First-principles data

Co2 O3 [No. 60] was studied in DFT-r2SCAN, where its volume of the unit cell equals 163.0 Å³, its number of atoms in the cell equals 20 and its volume per atom equals 8.150 Å³.
ordered In0.5Ga0.5P [No. 31] was studied in DFT-PBEsol, where its cell volume V equals 180.5 Å³, its number of atoms in the cell equals 8 and its volume per atom equals 22.56 Å³.
Within PET-OMat-S+D3(BJ) (machine-learned potential), WMo3S6Se2 [Pm] is found to have a unit cell volume of 216.9 Å³, a number of formula units Z of 1 and a volume per atom of 18.08 Å³.
Within PET-OMAD-S (machine-learned potential), Nb1 O6 Sr2 Ti1 [No. 87] is found to have a cell volume V of 246.9 Å³ and a number of atoms in the cell of 20.
Within r²SCAN0, Ba24Sr7PbO32 [R3m] is found to have a cell volume (hexagonal axes, Z = 3) of 3880 Å³ and a volume per atom of 20.21 Å³.
Cu1 O4 Se1 [No. 63] was studied in DFT-r2SCAN, where its unit-cell volume (Z = 4) equals 289.2 Å³ and its volume per atom equals 12.05 Å³.
Al1 O4 Sb1 [No. 65] was studied in r²SCAN+rVV10, where its unit cell volume equals 121.8 Å³ and its number of formula units Z equals 2.
Al4 Ga1 Ir5 [No. 123] was studied in DFT-r2SCAN, where its unit cell volume equals 134.9 Å³ and its number of formula units Z equals 1.
Within r²SCAN+U+rVV10, Cl6 Co2 Cu1 [No. 15] is found to have a unit cell volume of 847.8 Å³, a number of formula units Z of 4 and a volume per atom of 23.55 Å³.
Within DFT-PBEsol, Ge1 O6 Ti2 [No. 5] (remark: doubtful) is found to have a cell volume of 307.7 Å³ and a number of atoms in the cell of 18.
Within MACE-MPA-0 (machine-learned potential), Al2 B3 N2 P3 [No. 8] is found to have a unit-cell volume of 246.9 Å³ and a number of atoms in the cell of 20.
Within BLYP, Cd1 Mg4 S6 Zn1 [No. 10] is found to have a unit cell volume (Z = 1) of 228.1 Å³ and a volume per atom of 19.01 Å³.